Calculated properties

compound & symmetry & theory & result \\
\hline
TiW2MoSi8 & Cmmm & PET-OMat-S (machine-learned potential) & VRH shear modulus G 145.2 GPa; E$_{VRH}$ 346.5 GPa; Poisson's ratio ν$_H$ in the Hill approximation 0.193; v$_L$ (polycrystal) 7.178 km/s; transverse sound velocity v$_t$ of the polycrystalline aggregate 4.428 km/s; Debye temperature from elastic constants 607.0 K \\
C1 S1 Y2 & R3m & GGA-PBEsol & VRH shear modulus G 65.98 GPa; E$_{VRH}$ 165.2 GPa; elastic modulus C$_{11}$ 203.9 GPa; elastic modulus C$_{12}$ 69.69 GPa; elastic modulus C$_{13}$ 51.81 GPa \\
Cd3 S3 Se2 Zn2 & R3m & Stillinger-Weber (force field) & VRH shear modulus G 38.58 GPa; E$_{VRH}$ 97.00 GPa; elastic modulus C$_{11}$ 120.8 GPa; elastic modulus C$_{12}$ 39.82 GPa; elastic modulus C$_{13}$ 37.71 GPa; elastic modulus C$_{33}$ 127.4 GPa \\
Al1 As1 Ga4 Sb4 & R3m & PET-OMAD-S (machine-learned potential) & VRH shear modulus G 27.49 GPa; E$_{VRH}$ 69.91 GPa; elastic modulus C$_{11}$ 92.21 GPa; elastic modulus C$_{12}$ 32.41 GPa; elastic modulus C$_{13}$ 27.03 GPa; elastic modulus C$_{33}$ 102.0 GPa \\